monoclinic Ba2HfLaO6 in C2/m, #12
functional: MACE-MPA-0 (machine-learned potential)
unit cell volume: 341.5 Å³
number of formula units Z: 2
volume per atom: 17.07 Å³

monoclinic BInS3 in C2/c, #15
functional: r2SCAN+rVV10
unit cell volume: 731.6 Å³
number of formula units Z: 8

cubic GeLiMgRu in F-43m, #216
functional: DFT (r2SCAN)
unit cell volume: 226.7 Å³
number of atoms in the cell: 16

L12 LaTl3
functional: DFT (r2SCAN)
unit cell volume (4 atoms): 114.8 Å³

rock-salt TiN in Fm-3m
functional: revPBE
unit cell volume: 78.07 Å³
number of atoms in the cell: 8

orthorhombic GeSi7 in Amm2, #38
functional: GFN1-xTB (tight binding)
unit cell volume: 356.3 Å³
number of atoms in the cell: 16

hexagonal Al3Co in P63/mmc, #194
functional: hybrid DFT (HSE06)
unit cell volume: 109.0 Å³
number of atoms in the cell: 8

1:2 ordered perovskite NiO9Sr3Ta2
functional: r2SCAN+U
unit cell volume: 191.7 Å³
number of formula units Z: 1

YScO4 in Cm
functional: MACE-MPA-0 (machine-learned potential)
unit cell volume: 145.4 Å³
number of atoms in the cell: 12

monoclinic BaO6Sr5 in C2/m, #12
functional: DFT (r2SCAN)
unit cell volume: 428.4 Å³
number of formula units Z: 2
volume per atom: 17.85 Å³

hexagonal S2W in P63/mmc, #194
functional: r2SCAN+D3(BJ)-ATM
unit cell volume: 109.2 Å³
number of atoms in the cell: 6

SrPd2AlSn in P4/nmm
functional: DFT (r2SCAN)
unit cell volume (10 atoms): 217.2 Å³
volume per atom: 21.72 Å³